With DFT-r2SCAN, we obtain for titanite-type CaGe2O5 in C2/c a vibrational entropy (50 K) of 5.6 J/(mol K), a vibrational entropy (100 K) of 27.2 J/(mol K), a vibrational entropy (200 K) of 84.0 J/(mol K), a vibrational entropy (298 K) of 135.2 J/(mol K), a vibrational entropy (600 K) of 251.2 J/(mol K) and a vibrational entropy (1000 K) of 347.2 J/(mol K).

With DFT-r2SCAN, we obtain for rhombohedral MnNi4Ga3 in #166 an energy above hull of 26 meV/atom, a cohesive energy of 4.17 eV/atom, a states at Fermi level of 0.44 per eV per atom, an unenhanced Sommerfeld coefficient of 8.32 mJ/(mol K²) and a density of 8.64 g/cm³.

Calculations on tetragonal CaZnPF in #129 with DFT-r2SCAN yield a vibrational entropy (50 K) of 8.0 J/(mol K), a vibrational entropy (100 K) of 31.2 J/(mol K), a vibrational entropy (200 K) of 77.6 J/(mol K), a vibrational entropy (298 K) of 112.4 J/(mol K), a vibrational entropy (600 K) of 178.4 J/(mol K) and a vibrational entropy (1000 K) of 228.4 J/(mol K).

Calculations on NpPt6B2 in P6/mmm with DFT-r2SCAN yield an energy above hull of 0.0 meV/atom, a cohesive energy of 6.31 eV/atom, a states at Fermi level of 0.34 per eV per atom, an unenhanced Sommerfeld coefficient of 7.20 mJ/(mol K²), a density of 15.87 g/cm³ and a formation energy with spin-orbit coupling of -0.614 eV/atom.

Calculations on monoclinic KPb2OsO6 in #14 with DFT-r2SCAN yield an energy above hull of 16 meV/atom, a cohesive energy of 4.49 eV/atom, a states at Fermi level of 0.17 per eV per atom, an unenhanced Sommerfeld coefficient of 4.0 mJ/(mol K²), a density of 7.92 g/cm³ and a formation energy with spin-orbit coupling of -1.269 eV/atom.

Calculations on trigonal SrMoSbO6 in #163 with r2SCAN+U yield an isochoric heat capacity (50 K) of 33.3 J/(mol K), an isochoric heat capacity (100 K) of 75.6 J/(mol K), an isochoric heat capacity (200 K) of 135.0 J/(mol K), an isochoric heat capacity (298 K) of 170.1 J/(mol K), an isochoric heat capacity (600 K) of 207.9 J/(mol K) and an isochoric heat capacity (1000 K) of 217.8 J/(mol K).

Calculations on tetragonal CaNiBN in #129 with DFT-r2SCAN yield an energy above hull of 0.0 meV/atom, a cohesive energy of 5.41 eV/atom, a states at Fermi level of 0.12 per eV per atom, an unenhanced Sommerfeld coefficient of 1.08 mJ/(mol K²) and a density of 4.40 g/cm³. Experiment gives it a density of 4.309 g/cm³ (tetragonal, from X-ray cell).

With PET-OMAD-S (machine-learned potential), we obtain for B2 MgSc in #221 a mean linear thermal expansion coefficient at 300 K of 16.15 10⁻⁶/K, a mean Grüneisen parameter at 300 K of 1.325, a heat capacity at constant pressure at 300 K of 47.70 J/(mol K) and an entropy at 298.15 K of 63.46 J/(mol K).

With DFT-r2SCAN, we obtain for monoclinic Ca4Ga2Si5 in #10 an energy above hull of 98 meV/atom, a cohesive energy of 3.82 eV/atom, a states at Fermi level of 0.25 per eV per atom, an unenhanced Sommerfeld coefficient of 6.5 mJ/(mol K²) and a density of 3.04 g/cm³.

With r2SCAN+rVV10, we obtain for monoclinic Tl2U2SnTe6 in #12 an energy above hull of 37 meV/atom, a cohesive energy of 3.88 eV/atom, a states at Fermi level of 0.13 per eV per atom, an unenhanced Sommerfeld coefficient of 3.4 mJ/(mol K²), a density of 7.18 g/cm³ and a formation energy with spin-orbit coupling of -0.665 eV/atom.

With PBEsol+DMFT, we obtain for tetragonal TaVSi in #129 an electronic heat capacity coefficient γ of 3.927 mJ/(mol K²).

With DFT-r2SCAN, we obtain for Cu5Sn4 with silver occupying 7 out of 15 copper sites a volume change on forming from the elements of -1.99 %, a heat of formation of 0.0131 eV/atom and an energy above competing phases of 0.0484 eV/atom.

Calculations on tetragonal BaSr2CaNi in #123 with DFT-r2SCAN yield an energy above hull of 109 meV/atom, a cohesive energy of 2.42 eV/atom, a states at Fermi level of 0.70 per eV per atom, an unenhanced Sommerfeld coefficient of 8.30 mJ/(mol K²) and a density of 3.12 g/cm³.

Calculations on amorphous Zn69Sn24Al7 oxide with r2SCAN+rVV10 (remark: a learned potential made the glass) yield a vibrational entropy at 300 K of 2.61 k_B per atom and a zero-point energy of 63.1 meV/atom.

Calculations on tetragonal MgAg2 in #139 with DFT-r2SCAN yield an energy above hull of 15 meV/atom, a cohesive energy of 2.63 eV/atom, a states at Fermi level of 0.29 per eV per atom, an unenhanced Sommerfeld coefficient of 2.04 mJ/(mol K²) and a density of 7.52 g/cm³.

With PBEsol with the coupling to phonons, we obtain for AlB2-type scandium diboride in #191 a Sommerfeld coefficient γ of 2.97 mJ/(mol K²). Experimentally, it has a Sommerfeld coefficient of 2.199 mJ/(mol K²).

With DFT-r2SCAN, we obtain for tetragonal Li3CuO3 in #136 a vibrational entropy (50 K) of 4.2 J/(mol K), a vibrational entropy (100 K) of 19.6 J/(mol K), a vibrational entropy (200 K) of 63.0 J/(mol K), a vibrational entropy (298 K) of 105.7 J/(mol K), a vibrational entropy (600 K) of 206.5 J/(mol K) and a vibrational entropy (1000 K) of 291.2 J/(mol K).

Calculations on orthorhombic VAlB in #63 with r2SCAN, harmonic, at constant volume yield a harmonic heat capacity at 298 K by r2SCAN of 54.6 J/(mol K).

With PBEsol+DMFT, we obtain for orthorhombic La2Ru2Cd in #71 an electronic heat capacity coefficient γ of 11.050 mJ/(mol K²).

Calculations on CrMn2Ir5 in Pbam with DFT-r2SCAN yield an energy above hull of 78 meV/atom, a cohesive energy of 5.98 eV/atom, a states at Fermi level of 0.80 per eV per atom, an unenhanced Sommerfeld coefficient of 15.04 mJ/(mol K²), a density of 16.98 g/cm³ and a formation energy with spin-orbit coupling of -0.290 eV/atom.

With DFT-r2SCAN, we obtain for orthorhombic GdY2Mg3HgAl2 in #38 an energy above hull of 0.0 meV/atom, a cohesive energy of 3.20 eV/atom, a states at Fermi level of 0.44 per eV per atom, an unenhanced Sommerfeld coefficient of 9.45 mJ/(mol K²), a density of 5.10 g/cm³ and a formation energy with spin-orbit coupling of -0.437 eV/atom.

Calculations on orthorhombic LaLu2NiAl3Ge2 in #38 with PBEsol+DMFT yield an electronic heat capacity coefficient γ of 9.090 mJ/(mol K²).

Calculations on orthorhombic ordered HgSe0.25S0.75 in #31 with r2SCAN+rVV10 yield an isochoric heat capacity (50 K) of 23.4 J/(mol K), an isochoric heat capacity (100 K) of 35.0 J/(mol K), an isochoric heat capacity (200 K) of 44.6 J/(mol K), an isochoric heat capacity (298 K) of 47.4 J/(mol K), an isochoric heat capacity (600 K) of 49.2 J/(mol K) and an isochoric heat capacity (1000 K) of 49.6 J/(mol K).

Calculations on trigonal W2VS4Te2 in #156 with PBEsol+DMFT yield an electronic heat capacity coefficient γ of 35.325 mJ/(mol K²).

Calculations on monoclinic CsHgAsS3 in #14 with r2SCAN+rVV10 yield a vibrational entropy (50 K) of 54.6 J/(mol K), a vibrational entropy (100 K) of 112.2 J/(mol K), a vibrational entropy (200 K) of 192.6 J/(mol K), a vibrational entropy (298 K) of 246.6 J/(mol K), a vibrational entropy (600 K) of 347.4 J/(mol K) and a vibrational entropy (1000 K) of 423.0 J/(mol K).

With r2SCAN+rVV10, we obtain for orthorhombic SmBr3 (samarium tribromide) in #63 a vibrational entropy (50 K) of 26.8 J/(mol K), a vibrational entropy (100 K) of 71.2 J/(mol K), a vibrational entropy (200 K) of 131.6 J/(mol K), a vibrational entropy (298 K) of 170.0 J/(mol K), a vibrational entropy (600 K) of 238.8 J/(mol K) and a vibrational entropy (1000 K) of 289.2 J/(mol K).

With DFT-r2SCAN, we obtain for orthorhombic La3Ir2Pd2Sn4 in #71 an energy above hull of 63 meV/atom, a cohesive energy of 5.11 eV/atom, a states at Fermi level of 0.54 per eV per atom, an unenhanced Sommerfeld coefficient of 14.1 mJ/(mol K²), a density of 9.29 g/cm³ and a formation energy with spin-orbit coupling of -0.807 eV/atom.

With a learned potential, harmonic, on a structure that the potential relaxed and DFT didn't, we obtain for orthorhombic Ti3Ru2OsP3 in #38 a ratio of the lowest phonon gap's upper edge to its lower (1 if there is no gap) by a learned potential of 1.09, a zero-point energy by a learned potential of 44.3 meV per atom and a vibrational entropy at 298 K by a learned potential of 233.1 J/(mol K).

Calculations on orthorhombic TaNb2Rh5 in #55 with DFT-r2SCAN yield an energy above hull of 46 meV/atom, a cohesive energy of 6.51 eV/atom, a states at Fermi level of 0.82 per eV per atom, an unenhanced Sommerfeld coefficient of 15.36 mJ/(mol K²), a density of 12.01 g/cm³ and a formation energy with spin-orbit coupling of -0.509 eV/atom.

Calculations on monoclinic Ta4BTe5 in #12 with DFT-r2SCAN yield an energy above hull of 41 meV/atom, a cohesive energy of 5.41 eV/atom, a states at Fermi level of 0.27 per eV per atom, an unenhanced Sommerfeld coefficient of 6.3 mJ/(mol K²), a density of 9.86 g/cm³ and a formation energy with spin-orbit coupling of -0.471 eV/atom.

With DFT-r2SCAN, we obtain for pyrite-type manganese disulphide (MnS2) an isochoric heat capacity (50 K) of 15.3 J/(mol K), an isochoric heat capacity (100 K) of 39.6 J/(mol K), an isochoric heat capacity (200 K) of 60.6 J/(mol K), an isochoric heat capacity (298 K) of 67.5 J/(mol K), an isochoric heat capacity (600 K) of 72.9 J/(mol K) and an isochoric heat capacity (1000 K) of 74.1 J/(mol K). When it is measured, the heat capacity is 70.1 J/(mol K) (298 K).

Calculations on tetragonal Rh2AgGe in #123 with PBEsol+DMFT yield an electronic heat capacity coefficient γ of 6.620 mJ/(mol K²).